formula  space group  method  net μ$_{spin}$ (SOC) [μB per formula unit]
La3Cu2Sn2  Immm  r²SCAN  0.80
NbWNi14  P4/mmm  r²SCAN  3.88
Ba$_{9}$Sb$_{3}$N$_{2}$  P$\bar{3}$m1  r²SCAN+rVV10  1.00
HfCe$_{3}$O$_{7}$  Cmcm  r²SCAN+U  1.97
IrBa$_{6}$Sb$_{2}$  P2$_{1}$/c  r²SCAN+rVV10  0.96
SnPt$_{4}$La$_{6}$  Cmcm  r²SCAN  0.46
UPa$_{3}$Rb$_{2}$O$_{12}$  R$\bar{3}$m  r²SCAN  0.00
Ir$_{2}$Ti$_{2}$Sc  Cmcm  r²SCAN  0.40
Np$_{3}$K$_{2}$RbS$_{8}$  Cm  r²SCAN+rVV10  7.64
Bi2Rh2O7  Fd-3m  r²SCAN  0.42
Np$_{3}$PaCs$_{2}$O$_{12}$  P$\bar{1}$  r²SCAN+U  1.90
Co$_{2}$MgSbO$_{6}$  R3  r²SCAN+U  3.00